Calculated properties

r2SCAN+rVV10 gives C₂H₇N [P2₁/c] a zz component of the N electric-field-gradient tensor in its principal axis system of -8.83 ×10²¹ V/m², an asymmetry parameter η of the N EFG tensor of 0.29, an absolute value of eQV_zz/h at the nitrogen nucleus of 4.36 MHz and a highest pure quadrupole resonance frequency of nitrogen of 3.59 MHz. r2SCAN+rVV10 predicts that La₂Y₂CSb₂ [I4/mmm] has a zz component of the C electric-field-gradient tensor in its principal axis system of 0.77 ×10²¹ V/m², an asymmetry parameter η of the C EFG tensor of 0.00, a zz component of the Sb electric-field-gradient tensor in its principal axis system of -2.20 ×10²¹ V/m², an asymmetry parameter η of the Sb EFG tensor of 0.00, an absolute value of eQV_zz/h at the antimony nucleus of 28.9 MHz and a highest pure quadrupole resonance frequency of antimony of 8.68 MHz. r2SCAN+rVV10 predicts that AuSbTe [C2/c] has a zz component of the Sb electric-field-gradient tensor in its principal axis system of -15.4 ×10²¹ V/m², an asymmetry parameter η of the Sb EFG tensor of 0.99, an absolute value of eQV_zz/h at the antimony nucleus of 202 MHz, a highest pure quadrupole resonance frequency of antimony of 53.7 MHz, a zz component of the Te electric-field-gradient tensor in its principal axis system of 24.4 ×10²¹ V/m² and an asymmetry parameter η of the Te EFG tensor of 0.77. DFT (r2SCAN) predicts that FeIr₆Ga [P4/mmm] has a zz component of the Fe electric-field-gradient tensor in its principal axis system of 0.40 ×10²¹ V/m², an asymmetry parameter η of the Fe EFG tensor of 0.00, a zz component of the Ga electric-field-gradient tensor in its principal axis system of 0.29 ×10²¹ V/m², an asymmetry parameter η of the Ga EFG tensor of 0.00, an absolute value of eQV_zz/h at the gallium nucleus of 1.19 MHz and a highest pure quadrupole resonance frequency of gallium of 0.594 MHz. r2SCAN+rVV10 predicts that Na₂TlAsS₄ [Pmn2₁] has a zz component of the Na electric-field-gradient tensor in its principal axis system of -1.24 ×10²¹ V/m², an asymmetry parameter η of the Na EFG tensor of 0.34, an absolute value of eQV_zz/h at the sodium nucleus of 3.11 MHz, a highest pure quadrupole resonance frequency of sodium of 1.59 MHz, a zz component of the Tl electric-field-gradient tensor in its principal axis system of 18.6 ×10²¹ V/m² and an asymmetry parameter η of the Tl EFG tensor of 0.85. r2SCAN+U gives AgV₂(PO₄)₃ [R-3c] a zz component of the P electric-field-gradient tensor in its principal axis system of 0.90 ×10²¹ V/m² and an asymmetry parameter η of the P EFG tensor of 0.25. r2SCAN+U predicts that barium copper niobate [C2/m] has a zz component of the Cu electric-field-gradient tensor in its principal axis system of -20.6 ×10²¹ V/m², an asymmetry parameter η of the Cu EFG tensor of 0.00, an absolute value of eQV_zz/h at the copper nucleus of 110 MHz, a highest pure quadrupole resonance frequency of copper of 54.8 MHz, a zz component of the Nb electric-field-gradient tensor in its principal axis system of 0.99 ×10²¹ V/m² and an asymmetry parameter η of the Nb EFG tensor of 0.84. r2SCAN+rVV10 predicts that ordered Sr₀.₅Ca₀.₅SnCl₄ [P-1] has a zz component of the Sr electric-field-gradient tensor in its principal axis system of 4.11 ×10²¹ V/m², an asymmetry parameter η of the Sr EFG tensor of 0.65, an absolute value of eQV_zz/h at the strontium nucleus of 30.3 MHz, a highest pure quadrupole resonance frequency of strontium of 4.88 MHz, a zz component of the Ca electric-field-gradient tensor in its principal axis system of -1.13 ×10²¹ V/m² and an asymmetry parameter η of the Ca EFG tensor of 0.77. DFT (r2SCAN) gives Zr4InSi [P4/mcc] a zz component of the Zr electric-field-gradient tensor in its principal axis system of 6.31 ×10²¹ V/m², an asymmetry parameter η of the Zr EFG tensor of 0.32, an absolute value of eQV_zz/h at the zirconium nucleus of 26.8 MHz, a highest pure quadrupole resonance frequency of zirconium of 7.89 MHz, a zz component of the In electric-field-gradient tensor in its principal axis system of 8.12 ×10²¹ V/m² and an asymmetry parameter η of the In EFG tensor of 0.00. DFT (r2SCAN) predicts that Sc₂WFe₃ [P6₃/mmc] has a zz component of the Sc electric-field-gradient tensor in its principal axis system of 0.64 ×10²¹ V/m², an asymmetry parameter η of the Sc EFG tensor of 0.00, an absolute value of eQV_zz/h at the scandium nucleus of 3.38 MHz, a highest pure quadrupole resonance frequency of scandium of 0.725 MHz, a zz component of the W electric-field-gradient tensor in its principal axis system of -21.3 ×10²¹ V/m² and an asymmetry parameter η of the W EFG tensor of 0.00. DFT (r2SCAN) gives BaCa2Zn6 [P6/mmm] a zz component of the Ba electric-field-gradient tensor in its principal axis system of -4.73 ×10²¹ V/m², an asymmetry parameter η of the Ba EFG tensor of 0.00, an absolute value of eQV_zz/h at the barium nucleus of 27.0 MHz, a highest pure quadrupole resonance frequency of barium of 13.5 MHz, a zz component of the Ca electric-field-gradient tensor in its principal axis system of -0.55 ×10²¹ V/m² and an asymmetry parameter η of the Ca EFG tensor of 0.00. DFT (r2SCAN) predicts that lithium zinc silicate [P2₁/c] has a zz component of the Zn electric-field-gradient tensor in its principal axis system of 3.08 ×10²¹ V/m², an asymmetry parameter η of the Zn EFG tensor of 0.65, an absolute value of eQV_zz/h at the zinc nucleus of 9.09 MHz, a highest pure quadrupole resonance frequency of zinc of 2.55 MHz, a zz component of the Si electric-field-gradient tensor in its principal axis system of -0.34 ×10²¹ V/m² and an asymmetry parameter η of the Si EFG tensor of 0.27. DFT (r2SCAN) gives LaAu [Cmcm] a zz component of the La electric-field-gradient tensor in its principal axis system of -3.90 ×10²¹ V/m², an asymmetry parameter η of the La EFG tensor of 0.24, an absolute value of eQV_zz/h at the lanthanum nucleus of 19.4 MHz and a highest pure quadrupole resonance frequency of lanthanum of 4.13 MHz. r2SCAN+rVV10 gives Tl3Cr2PuSe6 [C2/m] a zz component of the Cr electric-field-gradient tensor in its principal axis system of 0.70 ×10²¹ V/m², an asymmetry parameter η of the Cr EFG tensor of 0.92, an absolute value of eQV_zz/h at the chromium nucleus of 2.55 MHz and a highest pure quadrupole resonance frequency of chromium of 1.44 MHz. r2SCAN+rVV10 predicts that Sr₂CaIn₂Bi₄ [C2/m] has a zz component of the Sr electric-field-gradient tensor in its principal axis system of 1.49 ×10²¹ V/m², an asymmetry parameter η of the Sr EFG tensor of 0.27, an absolute value of eQV_zz/h at the strontium nucleus of 11.0 MHz, a highest pure quadrupole resonance frequency of strontium of 1.82 MHz, a zz component of the Ca electric-field-gradient tensor in its principal axis system of 1.24 ×10²¹ V/m² and an asymmetry parameter η of the Ca EFG tensor of 0.87. r2SCAN+rVV10 predicts that Y2Sc2BiSb [I4mm] has a zz component of the Sc electric-field-gradient tensor in its principal axis system of -2.55 ×10²¹ V/m², an asymmetry parameter η of the Sc EFG tensor of 0.06, an absolute value of eQV_zz/h at the scandium nucleus of 13.5 MHz, a highest pure quadrupole resonance frequency of scandium of 2.90 MHz, a zz component of the Bi electric-field-gradient tensor in its principal axis system of 6.78 ×10²¹ V/m² and an asymmetry parameter η of the Bi EFG tensor of 0.00. DFT (r2SCAN) predicts that Li2HgO2 [I4/mmm] has a zz component of the Li electric-field-gradient tensor in its principal axis system of 0.145 ×10²¹ V/m², an asymmetry parameter η of the Li EFG tensor of 0.00, an absolute value of eQV_zz/h at the lithium nucleus of 0.140 MHz, a highest pure quadrupole resonance frequency of lithium of 0.070 MHz, a zz component of the O electric-field-gradient tensor in its principal axis system of 14.7 ×10²¹ V/m² and an asymmetry parameter η of the O EFG tensor of 0.00. r2SCAN+rVV10 predicts that LiTl₃U₃Se₈ [R-3m] has a zz component of the Li electric-field-gradient tensor in its principal axis system of 0.019 ×10²¹ V/m², an asymmetry parameter η of the Li EFG tensor of 0.00, an absolute value of eQV_zz/h at the lithium nucleus of 0.018 MHz, a highest pure quadrupole resonance frequency of lithium of 0.009 MHz, a zz component of the Tl electric-field-gradient tensor in its principal axis system of -5.80 ×10²¹ V/m² and an asymmetry parameter η of the Tl EFG tensor of 0.16. DFT (r2SCAN) gives K₂TlNbO₄ [Fmm2] a zz component of the Nb electric-field-gradient tensor in its principal axis system of 1.57 ×10²¹ V/m², an asymmetry parameter η of the Nb EFG tensor of 0.42, an absolute value of eQV_zz/h at the niobium nucleus of 12.2 MHz and a highest pure quadrupole resonance frequency of niobium of 2.00 MHz. r2SCAN+rVV10 predicts that Sn2BiSb2 [R-3m] has a zz component of the Sn electric-field-gradient tensor in its principal axis system of -2.48 ×10²¹ V/m², an asymmetry parameter η of the Sn EFG tensor of 0.00, a zz component of the Bi electric-field-gradient tensor in its principal axis system of -2.87 ×10²¹ V/m², an asymmetry parameter η of the Bi EFG tensor of 0.00, an absolute value of eQV_zz/h at the bismuth nucleus of 29.2 MHz and a highest pure quadrupole resonance frequency of bismuth of 4.87 MHz. DFT (r2SCAN) gives Ta3Rh4Cu [Pmma] a zz component of the Cu electric-field-gradient tensor in its principal axis system of -1.57 ×10²¹ V/m², an asymmetry parameter η of the Cu EFG tensor of 0.20, an absolute value of eQV_zz/h at the copper nucleus of 8.37 MHz and a highest pure quadrupole resonance frequency of copper of 4.21 MHz. DFT (r2SCAN) gives ruthenium monosilicide [P2₁/c] a zz component of the Ru electric-field-gradient tensor in its principal axis system of 7.03 ×10²¹ V/m², an asymmetry parameter η of the Ru EFG tensor of 0.43, an absolute value of eQV_zz/h at the ruthenium nucleus of 78.2 MHz, a highest pure quadrupole resonance frequency of ruthenium of 22.7 MHz, a zz component of the Si electric-field-gradient tensor in its principal axis system of 2.85 ×10²¹ V/m² and an asymmetry parameter η of the Si EFG tensor of 0.86. DFT (r2SCAN) gives Y4GaSnN [Cmcm] a zz component of the N electric-field-gradient tensor in its principal axis system of 3.63 ×10²¹ V/m², an asymmetry parameter η of the N EFG tensor of 0.02, an absolute value of eQV_zz/h at the nitrogen nucleus of 1.80 MHz and a highest pure quadrupole resonance frequency of nitrogen of 1.35 MHz. r2SCAN+rVV10 gives LiAgAt₂ [P3m1] a zz component of the Li electric-field-gradient tensor in its principal axis system of 0.011 ×10²¹ V/m², an asymmetry parameter η of the Li EFG tensor of 0.00, an absolute value of eQV_zz/h at the lithium nucleus of 0.010 MHz, a highest pure quadrupole resonance frequency of lithium of 0.005 MHz, a zz component of the Ag electric-field-gradient tensor in its principal axis system of -0.48 ×10²¹ V/m² and an asymmetry parameter η of the Ag EFG tensor of 0.00.